Task: estimate the r2SCAN meta-GGA result for ScCo5 (space group F-43m).
Answer: avg. Bader charge (Sc) 1.55 e and avg. Bader charge (Co) -0.31 e

Task: estimate the r2SCAN meta-GGA result for the (1 1 0) surface of Mg$_2$Nb$_2$O$_7$ (magnesium niobium oxide) (space group C2/m) (5.2 Å thick).
Answer: surface ionisation energy 7.56 eV

Q: What does HSE06 hybrid DFT give for the (0 1 1) surface of YBi$_{15}$O$_{24}$ (yttrium bismuth oxide) (space group Pm) (top layer O, then 2 O and 3 O, from the bulk band edges)?
A: The surface electron affinity χ is 3.59 eV.

Q: What does evGW0@r²SCAN give for rock-salt KBr (space group Fm$\bar{3}$m) (uniaxial strain ∥ [111]: +1.5%)?
A: The theoretical electronic band gap is 7.72 eV.
In experiments on unstrained KBr (Fm-3m), the band gap is 7.6 eV.

Task: estimate the WC result for Fe$_4$Pt intermetallic (space group I4/m).
Answer: formation energy per atom -0.04 eV atom⁻¹

Q: What does DFT (PBEsol) give for NiCoO$_2$ (nickel cobalt oxide) (space group R$\bar{3}$m) (+3.6% (0001) biaxial strain, out-of-plane dimension fixed)?
A: The minimum optical phonon frequency ω$_{min}$ at the Γ point (imaginary modes negative) is 187.1 cm-1.

Task: estimate the r2SCAN meta-GGA result for Cu$_2$Au$_3$Zn intermetallic (space group Cmmm).
Answer: reflectance at 450 nm 49 %, reflectance at 550 nm 72 %, reflectance at 633 nm 89 % and reflectance at 650 nm 91 %

Task: estimate the r2SCAN meta-GGA result for Sr$_3$Ga$_2$O$_6$ (strontium gallium oxide) (space group I4/mmm).
Answer: κ$_L$ along a at 300 K (BTE, r2SCAN) 6.23 W m-1 K-1, lattice thermal conductivity along the b axis at 300 K (BTE, r2SCAN) 6.23 W m-1 K-1, lattice thermal conductivity along [001] at 300 K obtained by solving the BTE with r2SCAN force constants 4.52 W m-1 K-1, phonon mean free path at 50% cumulative lattice thermal conductivity at 300 K (BTE, r2SCAN) 16.9 nm, isotopically pure average lattice thermal conductivity at 300 K (r2SCAN, BTE) 5.67 W m-1 K-1 and four-phonon scattering fraction for heat-carrying modes at 300 K from the Boltzmann transport equation with r2SCAN 7.0 %

Q: What does HSE06 hybrid DFT give for Si4C (space group R-3m)?
A: The DOS within ~0.2 eV of E$_F$ is 0.060 states/eV per atom.

Q: What does rev-vdW-DF2+SOC give for FeB$_2$ (iron boride) (space group P6/mmm) (at the lattice parameters of MoB$_2$)?
A: The theoretical electronic band gap is 0.00 eV.

Q: What does r²SCAN+U give for cubic Ba2CoReO6 (space group Fm-3m, #225)?
A: The electron DOS mass m$_{de}$ is 5.8 m_0, the CB effective density of states at 300 K is 3.5e+20 per cm³, the separation between the lowest conduction band and the next one of the same spin is 0.05 eV, the absolute energy difference between the majority- and minority-spin conduction band edges is 0.26 eV, the hole eff. mass is 1.4 m_0 and the density-of-states mass m$_d$* for holes is 7.5 m_0.

Task: estimate the r²SCAN+rVV10 result for KYZnSe$_3$ (potassium yttrium zinc selenide) (space group Cmcm).
Answer: mean energy of the filled selenium 4p states measured from the valence band edge -1.81 eV

Task: estimate the r2SCAN meta-GGA result for TiTcBe4 (space group F-43m).
Answer: real part of the dielectric function at 633 nm 27 and imaginary relative permittivity (2nk) at 633 nm 33

Q: What does MACE-MPA-0 (machine-learned potential) give for Zr$_2$TiMoSi$_4$ (zirconium titanium molybdenum silicide) (space group Pm)?
A: The minimum optical phonon frequency ω$_{min}$ at the Γ point (imaginary modes negative) is 117.5 cm-1.

Q: What does DFT (PBEsol) give for V$_3$WSi$_2$C$_6$ (space group P3m1) (P3m1 ordering, 33% unlike pairs) (remark: doubtful: the average over energy may be far from the value at the Fermi level itself, and can even change the other way)?
A: The DOS within ~0.4 eV of E$_F$ is 0.513 states/eV per atom.

Task: estimate the r2SCAN meta-GGA result for Sr$_2$PtAg intermetallic (space group P2$_1$/m).
Answer: C$_{44}$ 27.9 GPa, C$_{55}$ 19.4 GPa, C$_{66}$ 27.0 GPa, C$_{15}$ 1.1 GPa, C$_{25}$ -0.4 GPa and C$_{35}$ 1.4 GPa